Simulation summary

BaTiAs2 (#194) by TM → DOS near E_F (about ±0.2 eV) 0.272 states/eV per atom